{"compound": "tetragonal HfSnO4", "space_group": "I-4m2, No. 119", "method": "HSE", "calculated bandgap energy [eV]": 4.90}